Within DFT (r2SCAN), Zr₁₆AlSi₇ [I422, no. 97] is found to have a net magnetic moment of 0.00 μB per formula unit.
Within r²SCAN+rVV10, U(PO₄)F₂ [Pmmn, no. 59] is found to have a net moment per formula unit of 0.00 μB.
Ba₃SrMn₂O₆ [C2, no. 5] was studied in DFT (PBEsol) (remark: another spin order may be lower), where its magnetic moment per formula unit equals 6.64 μB.
Within DFT (r2SCAN), NiTi3Te6 [R-3] is found to have a total magnetic moment per formula unit of 0.15 μB.
Within r²SCAN+rVV10, ZnInAlS₄ [R3m, no. 160] is found to have a net moment per formula unit of 0.00 μB.
TiCu2 [P6/mmm] was studied in optB86b-vdW, where its total magnetic moment equals 0.00 μB per formula unit.
Within DFT (r2SCAN), Sr₄FePtO₈ [Cmmm, no. 65] (remark: other calculations of this phase find no net moment) is found to have a total magnetization per formula unit of 4.23 μB.
Within DFT (r2SCAN), Ca4Cd3ZnHf8O24 [P-1] is found to have a magnetic moment of 0.00 μB per formula unit.
Hf₅CoBi₃ [P6₃/mcm, no. 193] was studied in DFT (PBE), where its net moment per formula unit equals 0.00 μB.
TiCl₃ [P1̄, no. 2] was studied in r²SCAN+U+rVV10, where its total spin moment equals 0.00 μB/formula unit.
EuPbTe2 [R-3m] was studied in DFT (PBE) (remark: another spin order may be lower), where its magnetic moment per formula unit equals 7.0 μB.
Within DFT (r2SCAN), Sc₈Ni₂Pt [C2/m, no. 12] is found to have a total spin moment of 0.56 μB per formula unit.
Within PBE+U, Li₈Eu₇Sn₁₀ [Cmmm, no. 65] (remark: another spin order may be lower) is found to have a magnetic moment per formula unit of 50.45 μB.
Within BEEF-vdW, GdFeO3 [Pnma] (remark: in its own antiferromagnetic order) is found to have a total moment μ_tot of 0.00 μB per formula unit.
MgMn₆Sn₄Si₂ [P6/mmm, no. 191] was studied in DFT (r2SCAN), where its magnetic moment per formula unit equals 0.00 μB.
KNi₂Pb₉ [P6/mmm, no. 191] was studied in DFT (PBE), where its magnetic moment per formula unit equals 0.00 μB.
Within DFT (r2SCAN), Na₂InFeO₄ [P2/m, no. 10] is found to have a total spin moment of 0.00 μB/formula unit.
Within DFT (PBEsol), BaMg₃In₂ [P6/mmm, no. 191] is found to have a net moment per formula unit of 0.00 μB.
GdAlH₆ [R3̄m, no. 166] was studied in WC (remark: other calculations of this phase find no net moment), where its total spin moment equals 7.00 μB/formula unit.
Sc₃CoNi₂ [P4/mmm, no. 123] was studied in DFT (r2SCAN), where its magnetic moment per formula unit equals 0.95 μB.
Within DFT (r2SCAN), UFe2Zn20 [Fd-3m] is found to have a net magnetic moment of 1.46 μB/formula unit.
Within hybrid DFT (HSE06), FePt₂Ni [Pmmm, no. 47] is found to have a total magnetic moment per formula unit of 5.23 μB.
Within r²SCAN+rVV10, BaSiO₃ [Pnma, no. 62] is found to have a magnetic moment of 0.00 μB per formula unit.
Within DFT (r2SCAN), CaBeAlSiSb [P3m1, no. 156] is found to have a total spin moment of 0.00 μB/formula unit.
TlSnI₃ [Pnma, no. 62] was studied in r²SCAN+rVV10, where its total magnetic moment equals 0.00 μB per formula unit.
Within DFT (r2SCAN), Hf₃RhCo₂ [P4/mmm, no. 123] is found to have a net moment of 2.49 μB/formula unit.
Within r²SCAN+U, Ca₂Ni₃O₆ [C2/m, no. 12] (remark: the magnetic order is undecided) is found to have a magnetic moment of 0.00 μB per formula unit.
Within r²SCAN+U, Ba₂CoUO₆ [Fm3̄m, no. 225] is found to have a net magnetic moment of 0.00 μB per formula unit.
Within DFT (r2SCAN), cubic CsGeBr₃ is found to have a total spin moment of 0.00 μB per formula unit.
Within r²SCAN+U+rVV10, CaNi(CO₃)₂ [R3̄, no. 148] (remark: the magnetic order is undecided) is found to have a magnetic moment per formula unit of 2.0 μB.
Within DFT (r2SCAN), Fe₇Ge [P4/mmm, no. 123] is found to have a total spin moment of 18.25 μB per formula unit.
Within DFT (LDA), CeCuSi [P63/mmc] is found to have a net moment of 0.75 μB/formula unit.